1. Fe2 I1 La2 [P6_3/mmc]: r²SCAN+rVV10 cell volume 266.3 Å³, number of atoms in the cell 10
2. C12H12CoN10O2 [Aea2]: r²SCAN+rVV10 unit cell volume 1459 Å³, number of atoms in the cell 148
3. Al2 Ca1 Ni3 [P6/mmm]: GAM unit cell volume (6 atoms) 91.70 Å³
4. InGaAs2 [Pmc21]: PET-OMat-S (machine-learned potential) unit-cell volume 213.0 Å³, number of atoms in the cell 8
5. C1 Hf1 N1 V1 [P4/mmm]: PBEsol volume of the unit cell 41.79 Å³, number of atoms in the cell 4
6. Na2Y3CuGe3 [Amm2]: r²SCAN cell volume 398.2 Å³, number of formula units Z 2
7. CsTe4Se2 [P1]: r²SCAN+rVV10 volume of the conventional unit cell (Z = 2) 525.3 Å³
8. Ag2 La2 Sr1 [Cmcm]: r²SCAN unit cell volume 612.8 Å³, number of formula units Z 4, volume per atom 30.64 Å³
9. B1 Co3 Li2 [P4_332]: PBE volume of the conventional unit cell (Z = 4) 249.8 Å³
10. As1 O8 Tl2 V1 [I-4m2]: r²SCAN+rVV10 volume of the unit cell 308.6 Å³, number of atoms in the cell 24
11. Al1 N2 Sc1 [I4_1/amd]: PET-OMAD-S (machine-learned potential) volume of the unit cell 158.0 Å³, number of formula units Z 4
12. Ca2 Hf1 O4 [I4/mmm]: SevenNet-0 (machine-learned potential) cell volume V 202.6 Å³, number of formula units Z 2
13. Co2 Ni1 Pt1 [C2/m]: PET-OMat-S (machine-learned potential) cell volume (8 atoms) 97.82 Å³
14. Ba3 Bi3 Pt2 [Cmcm]: r²SCAN+rVV10 conventional cell volume (32 atoms) 994.9 Å³
15. Se1 Te1 Zr1 [I2_12_12_1]: HSE06 unit cell volume 466.3 Å³, number of formula units Z 4, volume per atom 38.86 Å³
16. Hg3 Mg1 Te4 [P-43m]: LDA volume of the unit cell 266.8 Å³, number of formula units Z 1
17. Ag2 Au1 Co1 In2 [P3m1]: PET-OMat-S (machine-learned potential) unit cell volume 108.3 Å³, number of formula units Z 1
18. As1 Ba2 I1 [R-3m]: PET-MAD-S 1.6 (machine-learned potential) cell volume (hexagonal axes) 505.3 Å³, number of atoms in the cell 12
19. La1 Sc1 Se2 [P4/mmm]: HISS+SOC cell volume V (Z = 1) 99.05 Å³
20. ordered Cd0.5Hg0.5Te [P4/mmm]: r²SCAN volume of the unit cell (4 atoms) 113.0 Å³, volume per atom 28.25 Å³
21. InAlSb2 [P-4m2]: r²SCAN cell volume (8 atoms) 257.6 Å³
22. Mg3 Se3 Te1 Zn1 [Pm]: PBEsol unit cell volume 214.0 Å³, number of formula units Z 1
23. Ca2 Ge4 Mn1 Ni3 [P-4m2]: r²SCAN unit cell volume (10 atoms) 166.6 Å³
24. Mo1 Si2 Ta3 [Fmm2]: r²SCAN unit cell volume 375.9 Å³, number of formula units Z 4